C24H36CoN2O8 (space group #1) by r2SCAN+rVV10 → C 2p orbital occupancy per atom 2.8, occupied C 2p band center relative to the valence band maximum -5.66 eV, O 2p orbital occupancy per atom 4.8, occupied O 2p band center relative to the valence band maximum -4.76 eV
Ca2RuNi2 (space group #71) by DFT (PBEsol) → lowest zone-center optical phonon frequency (negative if imaginary) 119.2 cm-1, electron-phonon coupling strength λ 0.204, electron mean free path (EMFP) at 300 K 9.756 nm
Cr3VTe8 (space group #2) by r2SCAN+rVV10 → magnitude of ms(Cr) with SOC 2.93 Bohr magnetons, magnitude of ms(V) with SOC 1.47 Bohr magnetons, magnitude of ms(Te) with SOC 0.18 Bohr magnetons, net spin moment μS from a spin-orbit calculation 8.74 μB per formula unit
BaZnBi2 (space group #139), Bi and Zn on each other's sites, charge: 0 by r2SCAN+rVV10 → formation energy of a close antisite pair 2.30 eV